DFT results

La4Ag2CdGa in R-3m / DFT-r2SCAN / unit cell volume (hexagonal axes): 677.7 Å³ / number of formula units Z: 3 / volume per atom: 28.24 Å³
zinc gallium oxide spinel / r²SCAN, at 300 K with vibrations / unit cell volume: 584.1 Å³ / number of atoms in the cell: 56
V$_{2}$RhC in No. 194 / r²SCAN+SOC / unit cell volume: 90.89 Å³ / number of formula units Z: 2
Y$_{2}$InSe in No. 194 / DFT-r2SCAN / unit cell volume: 215.0 Å³ / number of atoms in the cell: 8
AuCu3-type ScIn3 in Pm-3m / DFT-PBE / unit cell volume (Z = 1): 93.65 Å³
Zn$_{2}$Mn$_{2}$S$_{3}$Te in No. 6 / DFT-PBEsol / unit cell volume: 157.9 Å³ / number of formula units Z: 1 / volume per atom: 19.74 Å³
Sc$_{3}$Ir$_{2}$In$_{4}$ in No. 174 / DFT-r2SCAN / unit cell volume (9 atoms): 180.5 Å³
cadmium monoantimonide in No. 61 / DFT-PBE / unit cell volume: 484.2 Å³ / number of atoms in the cell: 16
Ag$_{2}$HgSnSe$_{3}$S in No. 8 / HSE06+D3 / unit cell volume (Z = 2): 416.5 Å³
NaLiTaNbSe$_{6}$ in No. 146 / DFT-PBEsol / unit cell volume (hexagonal axes): 678.9 Å³ / number of formula units Z: 3
TlGaSeTe in No. 164 / PBE+D3(BJ) / unit cell volume: 237.5 Å³ / number of atoms in the cell: 8 / volume per atom: 29.69 Å³
barium carbodiimide in No. 140 / DFT-r2SCAN / unit cell volume (16 atoms): 261.4 Å³